Simulation summary

Task: estimate the r2SCAN result for InAuCuBi (P3m1).
Answer: unit cell volume (Z = 1) 87.44 Å³

Q: What does r2SCAN+rVV10 give for Pr3AsS5Cl2 (Cc)?
A: The unit cell volume (Z = 4) is 1065 Å³.

Q: What does r2SCAN give for Ti3N (P6_322)?
A: The unit cell volume (Z = 2) is 110.2 Å³ and the volume per atom is 13.78 Å³.

Task: estimate the PBEsol result for Ti2P (Pnma).
Answer: unit cell volume (Z = 4) 172.2 Å³ and volume per atom 14.35 Å³

Task: estimate the r2SCAN result for La2MnAs2Se (Pmmn).
Answer: unit cell volume (12 atoms) 322.3 Å³

Task: estimate the PET-OMat-S (machine-learned potential) result for Hg2MnZnS2Se2 (Cm) (remark: not the ground state).
Answer: unit cell volume 408.4 Å³ and number of atoms in the cell 16

Task: estimate the SOGGA result for tetragonal germanium phosphide.
Answer: unit cell volume (4 atoms) 68.53 Å³

Q: What does BEEF-vdW give for V3Pd6CuAg2 (Cmmm)?
A: The unit cell volume is 366.6 Å³, the number of atoms in the cell is 24 and the volume per atom is 15.27 Å³.

Q: What does HSEsol give for hcp silver (P6_3/mmc)?
A: The unit cell volume (2 atoms) is 33.87 Å³.

Task: estimate the PET-OMat-S (machine-learned potential) result for Fe3Co2Ni3 (Pm).
Answer: unit cell volume 85.03 Å³ and number of atoms in the cell 8

Q: What does r2SCAN+D3(BJ) give for W2ReS5Se (Cm)?
A: The unit cell volume is 330.0 Å³ and the number of formula units Z is 2.

Task: estimate the r2SCAN result for CuPt-ordered InGaSb2.
Answer: unit cell volume (hexagonal axes) 384.7 Å³ and number of formula units Z 3

Q: What does r2SCAN give for Tb2Ni2PbSb (P-4m2)?
A: The unit cell volume (6 atoms) is 131.3 Å³.

Task: estimate the r2SCAN result for ScAlO3 perovskite (Pnma).
Answer: unit cell volume 185.6 Å³ and number of atoms in the cell 20

Task: estimate the r2SCAN+D4 result for CdAlCl4 (R-3).
Answer: unit cell volume (hexagonal axes) 987.5 Å³ and number of atoms in the cell 36

Q: What does r2SCAN give for Li2BaSnO4 (I-42m)?
A: The unit cell volume is 224.4 Å³ and the number of atoms in the cell is 16.

Q: What does vdW-DF2 give for NbNi2Si2 (I4/mmm)?
A: The unit cell volume (Z = 2) is 138.1 Å³ and the volume per atom is 13.81 Å³.

Q: What does vdW-DF-cx give for Ba2SrI6 (P-3)?
A: The unit cell volume is 363.1 Å³ and the number of formula units Z is 1.

Task: estimate the r2SCAN result for K2LaBiSe4 (P2/m).
Answer: unit cell volume 252.1 Å³ and number of formula units Z 1

Task: estimate the PBEsol result for ZnGa2GeN4 (I-42m).
Answer: unit cell volume (Z = 2) 181.3 Å³

Task: estimate the PBEsol result for Zr2FePd (P4/mmm).
Answer: unit cell volume 67.16 Å³, number of formula units Z 1 and volume per atom 16.79 Å³

Task: estimate the MACE-MPA-0 (machine-learned potential) result for VNbO4 (P-42_1m).
Answer: unit cell volume (12 atoms) 139.9 Å³

Task: estimate the r2SCAN result for LaPd2Sb2 (P4/nmm).
Answer: unit cell volume (10 atoms) 229.7 Å³

Q: What does r2SCAN give for Ag7S2BrCl2 (Imm2)?
A: The unit cell volume (Z = 2) is 564.7 Å³.